With r²SCAN+rVV10, we obtain for Cs3Li2SnI9 [P-3m1] an E above hull of 41 meV/atom, an atomization energy per atom of 2.69 eV per atom, a density of 4.51 g/cm^3 and a formation energy with SOC of -1.204 eV per atom.

With r²SCAN+rVV10, we obtain for IrMnSe4 [P2/m] a Bader volume averaged over Mn sites of 10.5 Å3, a Bader volume averaged over Ir sites of 17.1 Å3 and a Bader volume averaged over Se sites of 23.4 Å3.